- RhAlBeSe4 (Imma): HSE06 theoretical least direct gap 1.79 eV